Calculated properties

Crystal	Space group	Theory	Result
Na4Sn2Si3O12	R-3c	r²SCAN	per-axis rms displacement of Na atoms from equilibrium at 298 K 0.143 Å; per-axis rms displacement of Sn atoms from equilibrium at 298 K 0.060 Å; per-axis rms displacement of Si atoms from equilibrium at 298 K 0.065 Å; per-axis rms displacement of O atoms from equilibrium at 298 K 0.106 Å
K3Y(BO3)2	Pnnm	r²SCAN	per-axis rms displacement of K atoms from equilibrium at 298 K 0.155 Å; per-axis rms displacement of Y atoms from equilibrium at 298 K 0.086 Å; per-axis rms displacement of B atoms from equilibrium at 298 K 0.090 Å; per-axis rms displacement of O atoms from equilibrium at 298 K 0.122 Å
Ti3ZnN	Cmcm	r²SCAN	per-axis rms displacement of Ti atoms from equilibrium at 298 K 0.064 Å; per-axis rms displacement of Zn atoms from equilibrium at 298 K 0.076 Å; per-axis rms displacement of N atoms from equilibrium at 298 K 0.064 Å
ZnRhF7	Imma	r²SCAN	per-axis rms displacement of Zn atoms from equilibrium at 298 K 0.117 Å; per-axis rms displacement of Rh atoms from equilibrium at 298 K 0.122 Å; per-axis rms displacement of F atoms from equilibrium at 298 K 0.165 Å
BaPdSe2	Cmcm	r2SCAN+rVV10	per-axis rms displacement of Ba atoms from equilibrium at 298 K 0.127 Å; per-axis rms displacement of Pd atoms from equilibrium at 298 K 0.108 Å; per-axis rms displacement of Se atoms from equilibrium at 298 K 0.112 Å
Ba2ZnP2	Ibam	r2SCAN+rVV10	per-axis rms displacement of Ba atoms from equilibrium at 298 K 0.110 Å; per-axis rms displacement of Zn atoms from equilibrium at 298 K 0.107 Å; per-axis rms displacement of P atoms from equilibrium at 298 K 0.103 Å
Mg2Ga2Se4S	P-3m1	r2SCAN+rVV10	per-axis rms displacement of Mg atoms from equilibrium at 298 K 0.118 Å; per-axis rms displacement of Ga atoms from equilibrium at 298 K 0.105 Å; per-axis rms displacement of Se atoms from equilibrium at 298 K 0.105 Å; per-axis rms displacement of S atoms from equilibrium at 298 K 0.099 Å
quadruple perovskite YCu3Fe4O12	Im-3	r2SCAN+U	per-axis rms displacement of Y atoms from equilibrium at 298 K 0.087 Å; per-axis rms displacement of Cu atoms from equilibrium at 298 K 0.060 Å; per-axis rms displacement of Fe atoms from equilibrium at 298 K 0.062 Å; per-axis rms displacement of O atoms from equilibrium at 298 K 0.074 Å
Na3BiMg2O6	C2/m	r²SCAN	per-axis rms displacement of Na atoms from equilibrium at 298 K 0.094 Å; per-axis rms displacement of Bi atoms from equilibrium at 298 K 0.056 Å; per-axis rms displacement of Mg atoms from equilibrium at 298 K 0.073 Å; per-axis rms displacement of O atoms from equilibrium at 298 K 0.075 Å
BaIrIn2	Cmcm	r²SCAN	per-axis rms displacement of Ba atoms from equilibrium at 298 K 0.109 Å; per-axis rms displacement of Ir atoms from equilibrium at 298 K 0.096 Å; per-axis rms displacement of In atoms from equilibrium at 298 K 0.101 Å
LiCu(SO4)F	C2/c	r²SCAN	per-axis rms displacement of Li atoms from equilibrium at 298 K 0.158 Å; per-axis rms displacement of Cu atoms from equilibrium at 298 K 0.099 Å; per-axis rms displacement of S atoms from equilibrium at 298 K 0.085 Å; per-axis rms displacement of O atoms from equilibrium at 298 K 0.116 Å; per-axis rms displacement of F atoms from equilibrium at 298 K 0.111 Å
MgIn2SnO6	R3	r²SCAN	per-axis rms displacement of Mg atoms from equilibrium at 298 K 0.073 Å; per-axis rms displacement of In atoms from equilibrium at 298 K 0.064 Å; per-axis rms displacement of Sn atoms from equilibrium at 298 K 0.058 Å; per-axis rms displacement of O atoms from equilibrium at 298 K 0.073 Å
HoNi4P2	P42/mnm	r²SCAN	per-axis rms displacement of Ho atoms from equilibrium at 298 K 0.063 Å; per-axis rms displacement of Ni atoms from equilibrium at 298 K 0.073 Å; per-axis rms displacement of P atoms from equilibrium at 298 K 0.066 Å
Sr2InHfO6	P21/c	r²SCAN	per-axis rms displacement of Sr atoms from equilibrium at 298 K 0.092 Å; per-axis rms displacement of In atoms from equilibrium at 298 K 0.065 Å; per-axis rms displacement of Hf atoms from equilibrium at 298 K 0.069 Å; per-axis rms displacement of O atoms from equilibrium at 298 K 0.101 Å
Ba3LaS4	P2/c	r2SCAN+rVV10	per-axis rms displacement of Ba atoms from equilibrium at 298 K 0.096 Å; per-axis rms displacement of La atoms from equilibrium at 298 K 0.090 Å; per-axis rms displacement of S atoms from equilibrium at 298 K 0.099 Å
Pb2OClF	Cmme	r²SCAN	per-axis rms displacement of Pb atoms from equilibrium at 298 K 0.113 Å; per-axis rms displacement of O atoms from equilibrium at 298 K 0.111 Å; per-axis rms displacement of Cl atoms from equilibrium at 298 K 0.157 Å; per-axis rms displacement of F atoms from equilibrium at 298 K 0.135 Å
AlSiS	R-3m	r2SCAN+rVV10	per-axis rms displacement of Al atoms from equilibrium at 298 K 0.097 Å; per-axis rms displacement of Si atoms from equilibrium at 298 K 0.093 Å; per-axis rms displacement of S atoms from equilibrium at 298 K 0.096 Å
Zn2MnSbO6	P1	r2SCAN+U	per-axis rms displacement of Zn atoms from equilibrium at 298 K 0.083 Å; per-axis rms displacement of Mn atoms from equilibrium at 298 K 0.065 Å; per-axis rms displacement of Sb atoms from equilibrium at 298 K 0.056 Å; per-axis rms displacement of O atoms from equilibrium at 298 K 0.078 Å
Ba4CoRe2O12	R-3m	r2SCAN+U	per-axis rms displacement of Ba atoms from equilibrium at 298 K 0.083 Å; per-axis rms displacement of Co atoms from equilibrium at 298 K 0.073 Å; per-axis rms displacement of Re atoms from equilibrium at 298 K 0.061 Å; per-axis rms displacement of O atoms from equilibrium at 298 K 0.090 Å
MgCu2-type YFe2	-	r²SCAN	per-axis rms displacement of Y atoms from equilibrium at 298 K 0.083 Å; per-axis rms displacement of Fe atoms from equilibrium at 298 K 0.087 Å
RbGd2CuSe4	Cmcm	r2SCAN+rVV10	per-axis rms displacement of Rb atoms from equilibrium at 298 K 0.124 Å; per-axis rms displacement of Gd atoms from equilibrium at 298 K 0.091 Å; per-axis rms displacement of Cu atoms from equilibrium at 298 K 0.119 Å; per-axis rms displacement of Se atoms from equilibrium at 298 K 0.098 Å
MnCrTi(PO4)3	R3c	r2SCAN+U	per-axis rms displacement of Mn atoms from equilibrium at 298 K 0.096 Å; per-axis rms displacement of Cr atoms from equilibrium at 298 K 0.062 Å; per-axis rms displacement of Ti atoms from equilibrium at 298 K 0.064 Å; per-axis rms displacement of P atoms from equilibrium at 298 K 0.063 Å; per-axis rms displacement of O atoms from equilibrium at 298 K 0.095 Å
CrB-type SrGe	-	r²SCAN	per-axis rms displacement of Sr atoms from equilibrium at 298 K 0.098 Å; per-axis rms displacement of Ge atoms from equilibrium at 298 K 0.098 Å
Ni(H2PO4)2·2H2O	P21/c	r2SCAN+U+rVV10	per-axis rms displacement of Ni atoms from equilibrium at 298 K 0.086 Å; per-axis rms displacement of H atoms from equilibrium at 298 K 0.159 Å; per-axis rms displacement of P atoms from equilibrium at 298 K 0.090 Å; per-axis rms displacement of O atoms from equilibrium at 298 K 0.119 Å
Ba2TiOF6	Cc	r²SCAN	per-axis rms displacement of Ba atoms from equilibrium at 298 K 0.095 Å; per-axis rms displacement of Ti atoms from equilibrium at 298 K 0.082 Å; per-axis rms displacement of O atoms from equilibrium at 298 K 0.115 Å; per-axis rms displacement of F atoms from equilibrium at 298 K 0.119 Å
GeSi2Se6	C2/c	r2SCAN+rVV10	per-axis rms displacement of Ge atoms from equilibrium at 298 K 0.107 Å; per-axis rms displacement of Si atoms from equilibrium at 298 K 0.102 Å; per-axis rms displacement of Se atoms from equilibrium at 298 K 0.125 Å
Ge5F12	P21/c	r2SCAN+rVV10	per-axis rms displacement of Ge atoms from equilibrium at 298 K 0.133 Å; per-axis rms displacement of F atoms from equilibrium at 298 K 0.152 Å
BaV3O8	P21/m	r2SCAN+U	per-axis rms displacement of Ba atoms from equilibrium at 298 K 0.116 Å; per-axis rms displacement of V atoms from equilibrium at 298 K 0.078 Å; per-axis rms displacement of O atoms from equilibrium at 298 K 0.123 Å
LiNbO3-type MgSnO3	-	r²SCAN	per-axis rms displacement of Mg atoms from equilibrium at 298 K 0.069 Å; per-axis rms displacement of Sn atoms from equilibrium at 298 K 0.053 Å; per-axis rms displacement of O atoms from equilibrium at 298 K 0.069 Å
C2H2O4Pb	P212121	r2SCAN+rVV10	per-axis rms displacement of Pb atoms from equilibrium at 298 K 0.124 Å; per-axis rms displacement of H atoms from equilibrium at 298 K 0.230 Å; per-axis rms displacement of C atoms from equilibrium at 298 K 0.131 Å; per-axis rms displacement of O atoms from equilibrium at 298 K 0.149 Å